formula, symmetry, functional, result
rhombohedral Y2Cr2Co15, #166, r²SCAN, V_zz at the Y nucleus 6.25 ×10²¹ V/m²; EFG asymmetry parameter η at the Y site 0.00; V_zz at the Cr nucleus 5.55 ×10²¹ V/m²; EFG asymmetry parameter η at the Cr site 0.00; absolute value of the nuclear quadrupole coupling constant of chromium 20.1 MHz; maximum chromium nuclear quadrupole resonance (NQR) frequency 10.1 MHz
tetragonal PdZn3, #139, r²SCAN, V_zz at the Pd nucleus -0.99 ×10²¹ V/m²; EFG asymmetry parameter η at the Pd site 0.00; absolute value of the nuclear quadrupole coupling constant of palladium 15.8 MHz; maximum palladium nuclear quadrupole resonance (NQR) frequency 4.74 MHz
monoclinic NiRhO4, #10, r²SCAN+U, V_zz at the Ni nucleus -0.76 ×10²¹ V/m²; EFG asymmetry parameter η at the Ni site 0.10; absolute value of the nuclear quadrupole coupling constant of nickel 2.96 MHz; maximum nickel nuclear quadrupole resonance (NQR) frequency 1.48 MHz; V_zz at the Rh nucleus -5.64 ×10²¹ V/m²; EFG asymmetry parameter η at the Rh site 0.55
orthorhombic FrGdZnSe3, #63, r²SCAN+rVV10, V_zz at the Fr nucleus 14.1 ×10²¹ V/m²; EFG asymmetry parameter η at the Fr site 0.56; V_zz at the Gd nucleus 5.53 ×10²¹ V/m²; EFG asymmetry parameter η at the Gd site 0.30; absolute value of the nuclear quadrupole coupling constant of gadolinium 170 MHz; maximum gadolinium nuclear quadrupole resonance (NQR) frequency 86.3 MHz
tetragonal Cs2MnBr5, #123, r²SCAN+U+rVV10, V_zz at the Cs nucleus 7.05 ×10²¹ V/m²; EFG asymmetry parameter η at the Cs site 0.00; absolute value of the nuclear quadrupole coupling constant of cesium 0.585 MHz; maximum cesium nuclear quadrupole resonance (NQR) frequency 0.125 MHz; V_zz at the Mn nucleus -1.39 ×10²¹ V/m²; EFG asymmetry parameter η at the Mn site 0.00
monoclinic In3Te2Se2, #12, r²SCAN+rVV10, V_zz at the Te nucleus 13.9 ×10²¹ V/m²; EFG asymmetry parameter η at the Te site 0.47; V_zz at the Se nucleus -7.61 ×10²¹ V/m²; EFG asymmetry parameter η at the Se site 0.67
RhAg3Zn4, P4/mmm, r²SCAN, V_zz at the Rh nucleus 2.57 ×10²¹ V/m²; EFG asymmetry parameter η at the Rh site 0.00
monoclinic Li4FeNbO6, #5, r²SCAN+U, V_zz at the Fe nucleus 0.78 ×10²¹ V/m²; EFG asymmetry parameter η at the Fe site 0.24; V_zz at the Nb nucleus 1.67 ×10²¹ V/m²; EFG asymmetry parameter η at the Nb site 0.92; absolute value of the nuclear quadrupole coupling constant of niobium 13.0 MHz; maximum niobium nuclear quadrupole resonance (NQR) frequency 2.00 MHz